According to r²SCAN, UPd2Si2 in I4/mmm, No. 139 has an energy above hull of 0.0 meV/atom, a cohesive energy of 5.34 eV/atom, a states at Fermi level of 0.66 per eV per atom, an unenhanced Sommerfeld coefficient of 7.75 mJ/(mol K²), a density of 9.79 g/cm³ and a formation energy with spin-orbit coupling of -0.739 eV/atom. Measurements on it find a Sommerfeld coefficient of 30 mJ/(mol K²) (ThCr2Si2 type, approximate, specific heat). At the r²SCAN level, Ba8Ta7O24 in P3m1 shows an energy above hull of 46 meV/atom, a cohesive energy of 6.81 eV/atom, a states at Fermi level of 0.12 per eV per atom, an unenhanced Sommerfeld coefficient of 10.5 mJ/(mol K²), a density of 8.10 g/cm³ and a formation energy with spin-orbit coupling of -3.216 eV/atom.